| formula | space group | method | remark | formation energy [eV atom⁻¹] | experiment |
|---|---|---|---|---|---|
| Nb2PtS4Se2 | C2/m | HSE06+D3(BJ) | doubtful: it includes the strain energy of another functional's geometry | -1.0 | - |
| C7H7FO4 | P-1 | PBEsol+D3 | doubtful: it includes the strain energy of another functional's geometry | -0.6 | - |
| chromium tetraphosphide | C2/c | vdW-DF2 | - | -0.2 | - |
| Ir4Al3Sn3 | P2/m | hybrid DFT (HSE06) | - | -0.6 | - |
| arsenic dioxide | C2/c | DFT (r2SCAN) | - | -1.1 | As2O4 (phase not stated): formation enthalpy = -734.8 kJ/mol (298 K) |
| Zn2Be5Cu5 | P4mm | DFT (r2SCAN) | - | -0.1 | - |
| InMg2CuS4 | Pmn21 | HSEsol | - | -1.1 | - |
| Ir13Ni3 | Amm2 | DFT (r2SCAN) | - | 0.1 | - |
| Ba6P2ON | C2/m | r2SCAN+rVV10 | - | -1.3 | - |
| InCuSiTe4 | I-4 | PBEsol+D3(BJ) | - | -0.1 | - |
| InIr2Mg2 | P4/mbm | DFT (r2SCAN) | - | -0.3 | - |
| UCr2K3Te6 | C2/m | r2SCAN+rVV10 | - | -0.9 | - |